Computed values

When rock-salt europium monosulfide is calculated with r²SCAN+D3, the unit-cell edge length a is 5.834 Å. When EuS (Fm-3m) is measured, a = 5.969 Å (rock salt). We ran r²SCAN on BaGeReO6 in P312 and found that its net magnetic moment μ is 0.00 μB per atom. We ran r²SCAN on YRhIrGe2 in P4/nmm and found that its absorptive part of the interband relative permittivity at 3 eV is 10 and its absorptive part of the interband relative permittivity at 5 eV is 8.0. We ran r²SCAN on KC2O2N7 in P2_1/c and found that its EFG Vzz (K) is -1.06 ×10²¹ V/m², its η of the EFG at K is 0.36, its magnitude of the K quadrupole coupling constant is 1.54 MHz and its maximum potassium nuclear quadrupole resonance (NQR) frequency is 0.789 MHz. When HgCdS2 in Pna21 is calculated with HSE06 with spin–orbit coupling, the thermoelectric power of the undoped crystal parallel to the a axis at 900 K is -536 μV K⁻¹, the Sb (undoped, 900 K) is -542 μV K⁻¹ and the intrinsic Scc(900 K) is -567 μV K⁻¹. We ran r²SCAN on Ba2YF7 in P2_1/c (temp. 300 K) and found that its κph is 1.3 W/(m K), its isotopically pure lattice thermal conductivity is 1.3 W/(m K), its lattice thermal conductivity including grain-boundary scattering (100 nm grains) is 1.2 W/(m K), its phonon thermal diffusivity Dph is 0.59 mm²/s, its CV per unit volume is 2.25 MJ/(m³ K) and its heat-capacity-weighted relative anharmonic linewidth (% of phonon frequency) is 5.0. We ran r²SCAN+rVV10 on P63/mmc Cr2AlC(0001) on R-3m KNdTe2(10-14) (remark: this method failed a lab check: work of separation) and found that its work of separation is 1.75 J m-2. When Hf2VMo2 in R-3m is calculated with PBEsol+DMFT, the largest long-lived d-shell local moment in the paramagnetic state is 0.405 μB, the max. instantaneous d moment is 1.967 μB and the quasiparticle mass enhancement 1/Z is 1.173.